- orthorhombic CdMg₄STe₄ in Imm2: r2SCAN meta-GGA volume of the unit cell 633.8 Å³, number of formula units Z 2
- monoclinic ZrTiSeTe₃ in Pm: rev-vdW-DF2 volume of the conventional unit cell 162.0 Å³, number of formula units Z 1, volume per atom 27.00 Å³
- orthorhombic In₂Ga₃O₆N in Pmma: r2SCAN meta-GGA unit cell volume 554.4 Å³, number of atoms in the cell 48, volume per atom 11.55 Å³
- TlScSiSeS3 in P21: r2SCAN meta-GGA unit cell volume 339.2 Å³, number of atoms in the cell 14
- Ru4LiGaGe2 in P4/mmm: r2SCAN meta-GGA unit cell volume (8 atoms) 105.1 Å³
- hexagonal MnPtAl in P6₃/mmc: r2SCAN meta-GGA unit cell volume 89.34 Å³, number of formula units Z 2, volume per atom 14.89 Å³
- Au in Fm-3m: EAM (force field) unit-cell volume (4 atoms) 67.92 Å³
- monoclinic CuAl₂CrTi₂S₈ in Cm: r2SCAN meta-GGA unit-cell volume 502.0 Å³, number of atoms in the cell 28